DFT results

According to rev-vdW-DF2, a sheet of α-silver(II) fluoride in Pbca (1L) has a density of states within about 0.2 eV of the Fermi level of 0.811 states/eV per atom.